CuCo5S8 (space group F-43m) by DFT (r2SCAN) → computed energy gap Eg in the insulating spin channel 0.51 eV